tetragonal Ag3Rb4Cl10 [I4/mmm, tetragonal] | r2SCAN+rVV10 | reflectivity for light of wavelength 450 nm: 2 % | reflectivity for light of wavelength 550 nm: 8 % | reflectivity for light of wavelength 633 nm: 23 % | reflectivity for light of wavelength 650 nm: 28 %
orthorhombic In2Au8Mg [Immm, orthorhombic] | r2SCAN | reflectivity for light of wavelength 450 nm: 62 % | reflectivity for light of wavelength 550 nm: 72 % | reflectivity for light of wavelength 633 nm: 79 % | reflectivity for light of wavelength 650 nm: 80 %
orthorhombic AgCo2La4 [Cmcm, orthorhombic] | r2SCAN | reflectivity for light of wavelength 450 nm: 52 % | reflectivity for light of wavelength 550 nm: 56 % | reflectivity for light of wavelength 633 nm: 60 % | reflectivity for light of wavelength 650 nm: 60 %
cubic Ta [Pm-3n, cubic] | r2SCAN | reflectivity for light of wavelength 450 nm: 51 % | reflectivity for light of wavelength 550 nm: 58 % | reflectivity for light of wavelength 633 nm: 60 % | reflectivity for light of wavelength 650 nm: 62 %
trigonal La2Au4GeBi [P-3m1, trigonal] | r2SCAN | reflectivity for light of wavelength 450 nm: 51 % | reflectivity for light of wavelength 550 nm: 47 % | reflectivity for light of wavelength 633 nm: 56 % | reflectivity for light of wavelength 650 nm: 57 %
Ti4Mo3Rh [Pmmm] | r2SCAN | reflectivity for light of wavelength 450 nm: 54 % | reflectivity for light of wavelength 550 nm: 56 % | reflectivity for light of wavelength 633 nm: 59 % | reflectivity for light of wavelength 650 nm: 59 %
NiAs-type MnAs | r2SCAN | reflectivity for light of wavelength 450 nm: 41 % | reflectivity for light of wavelength 550 nm: 52 % | reflectivity for light of wavelength 633 nm: 59 % | reflectivity for light of wavelength 650 nm: 59 %
tetragonal Sn2Ag [I4/mmm, tetragonal] | r2SCAN | reflectivity for light of wavelength 450 nm: 80 % | reflectivity for light of wavelength 550 nm: 83 % | reflectivity for light of wavelength 633 nm: 83 % | reflectivity for light of wavelength 650 nm: 82 %
orthorhombic Ir2NiW [Pmmm, orthorhombic] | r2SCAN | reflectivity for light of wavelength 450 nm: 61 % | reflectivity for light of wavelength 550 nm: 63 % | reflectivity for light of wavelength 633 nm: 64 % | reflectivity for light of wavelength 650 nm: 64 %
Pd3Cd2In [Cmmm] | r2SCAN | reflectivity for light of wavelength 450 nm: 39 % | reflectivity for light of wavelength 550 nm: 50 % | reflectivity for light of wavelength 633 nm: 71 % | reflectivity for light of wavelength 650 nm: 75 %
CuSn2SeS3 [R-3m] | r2SCAN | reflectivity for light of wavelength 450 nm: 29 % | reflectivity for light of wavelength 550 nm: 30 % | reflectivity for light of wavelength 633 nm: 29 % | reflectivity for light of wavelength 650 nm: 28 %
monoclinic AlGaAuCa [C2/m, monoclinic] | r2SCAN | reflectivity for light of wavelength 450 nm: 57 % | reflectivity for light of wavelength 550 nm: 55 % | reflectivity for light of wavelength 633 nm: 56 % | reflectivity for light of wavelength 650 nm: 56 %
rhombohedral YbUB2O6 [R-3, rhombohedral] | r2SCAN+U | reflectivity for light of wavelength 450 nm: 11 % | reflectivity for light of wavelength 550 nm: 11 % | reflectivity for light of wavelength 633 nm: 10 % | reflectivity for light of wavelength 650 nm: 10 %
orthorhombic Al5Ru6Sc [Immm, orthorhombic] | r2SCAN | reflectivity for light of wavelength 450 nm: 38 % | reflectivity for light of wavelength 550 nm: 30 % | reflectivity for light of wavelength 633 nm: 48 % | reflectivity for light of wavelength 650 nm: 55 %
monoclinic AlPt3Ti [C2/c, monoclinic] | r2SCAN | reflectivity for light of wavelength 450 nm: 50 % | reflectivity for light of wavelength 550 nm: 51 % | reflectivity for light of wavelength 633 nm: 57 % | reflectivity for light of wavelength 650 nm: 57 %
tetragonal AlPd5Sb [P4/mmm, tetragonal] | r2SCAN | reflectivity for light of wavelength 450 nm: 60 % | reflectivity for light of wavelength 550 nm: 68 % | reflectivity for light of wavelength 633 nm: 70 % | reflectivity for light of wavelength 650 nm: 70 %
tetragonal Al2InNi9 [P4/mmm, tetragonal] | r2SCAN | reflectivity for light of wavelength 450 nm: 58 % | reflectivity for light of wavelength 550 nm: 67 % | reflectivity for light of wavelength 633 nm: 68 % | reflectivity for light of wavelength 650 nm: 68 %
hexagonal Al3Hf3C5 [P6_3/mmc, hexagonal] | r2SCAN | reflectivity for light of wavelength 450 nm: 27 % | reflectivity for light of wavelength 550 nm: 26 % | reflectivity for light of wavelength 633 nm: 44 % | reflectivity for light of wavelength 650 nm: 47 %
HfTa3B4 [Pmm2] | r2SCAN | reflectivity for light of wavelength 450 nm: 44 % | reflectivity for light of wavelength 550 nm: 48 % | reflectivity for light of wavelength 633 nm: 54 % | reflectivity for light of wavelength 650 nm: 55 %
orthorhombic Ir5WV2 [Pbam, orthorhombic] | r2SCAN | reflectivity for light of wavelength 450 nm: 63 % | reflectivity for light of wavelength 550 nm: 63 % | reflectivity for light of wavelength 633 nm: 65 % | reflectivity for light of wavelength 650 nm: 65 %
orthorhombic In4PdIrSc2 [Amm2, orthorhombic] | r2SCAN | reflectivity for light of wavelength 450 nm: 51 % | reflectivity for light of wavelength 550 nm: 50 % | reflectivity for light of wavelength 633 nm: 54 % | reflectivity for light of wavelength 650 nm: 56 %
orthorhombic CuPt2Pd [Imma, orthorhombic] | r2SCAN | reflectivity for light of wavelength 450 nm: 68 % | reflectivity for light of wavelength 550 nm: 72 % | reflectivity for light of wavelength 633 nm: 75 % | reflectivity for light of wavelength 650 nm: 75 %
hexagonal ScBa3Te5 [P6_3/mcm, hexagonal] | r2SCAN+rVV10 | reflectivity for light of wavelength 450 nm: 30 % | reflectivity for light of wavelength 550 nm: 28 % | reflectivity for light of wavelength 633 nm: 24 % | reflectivity for light of wavelength 650 nm: 23 %
tetragonal Ni9MnGe2 [P4/mmm, tetragonal] | r2SCAN | reflectivity for light of wavelength 450 nm: 58 % | reflectivity for light of wavelength 550 nm: 64 % | reflectivity for light of wavelength 633 nm: 66 % | reflectivity for light of wavelength 650 nm: 67 %